We ran DFT-r2SCAN on tetragonal silver aluminium telluride (AgAlTe2) (space group P4_2/m) and found that its unit cell volume (8 atoms) is 289.6 Å³ and its volume per atom is 36.20 Å³.

When tetragonal scandium orthotantalate (ScTaO4) (space group I-4m2) is calculated with DFT-r2SCAN, the unit cell volume (Z = 2) is 157.8 Å³.

We ran DFT-r2SCAN on monoclinic CsNa2Be6(BO3)5 (space group C2) and found that its unit cell volume (58 atoms) is 647.3 Å³.

When BeZn3Se4 (space group R3m) is calculated with DFT-PBEsol, the unit cell volume (hexagonal axes) is 503.7 Å³, the number of atoms in the cell is 24 and the volume per atom is 20.99 Å³.

When cubic TiIr7 (space group Fm-3m) is calculated with DFT-HSE06, the unit cell volume (32 atoms) is 449.2 Å³.

When InGa3N3Sb (space group Pmm2) is calculated with PET-OMat-S (machine-learned potential), the unit cell volume (Z = 1) is 128.1 Å³.

We ran PET-OMAD-S (machine-learned potential) on rhombohedral Mg4Sn3SiN8 (space group R3m) and found that its unit cell volume (hexagonal axes) is 634.1 Å³ and its number of formula units Z is 3.

When triclinic C4H6Cl10Ge4 (space group P-1) is calculated with r2SCAN+D3(BJ), the unit cell volume is 464.3 Å³ and the number of atoms in the cell is 24.